Simulation summary

MgBeCd₂Te₄ [No. 156]; DFT-PBEsol; elastic constant C13: 28.95 GPa; elastic constant C33: 85.45 GPa; elastic constant C44: 12.27 GPa; polycrystalline Poisson's ratio ν (Hill average): 0.344; polycrystalline longitudinal sound velocity: 3.468 km/s; polycrystalline shear wave velocity: 1.692 km/s
BaMnAl₆ [No. 123]; DFT (LDA); elastic constant C13: 53.50 GPa; elastic constant C33: 120.0 GPa; elastic constant C44: 35.21 GPa; largest atomic spin magnetic moment: 2.239 μ_B; E_MAE (easy axis > 0): -0.029 meV/atom; magneto-crystalline anisotropy energy (MAE) per volume (positive values favour an easy axis): -0.235 MJ/m³
InAl₄P₂As₃ [No. 160]; DFT-PBEsol; elastic constant C13: 39.93 GPa; elastic constant C33: 143.4 GPa; elastic constant C44: 33.43 GPa; polycrystalline Poisson's ratio ν (Hill average): 0.277; Vickers hardness predicted by an empirical model: 5.802 GPa; polycrystalline longitudinal sound velocity: 5.799 km/s